tetragonal Li3PS4 (lithium orthothiophosphate) (space group #121) by optB88-vdW => computed band gap 2.89 eV
BaAc2BeS5 (space group I4/mcm) by DFT-HSE06 => computed band gap 3.15 eV
monoclinic Si3Ge4 (space group #12), P = 1 GPa by DFT-HSE06 => computed band gap 1.09 eV
orthorhombic Si3C (space group #31), ε_biax = -1.5% in the (100) plane, all other strains zero by DFT-HSE06 => computed band gap 0.00 eV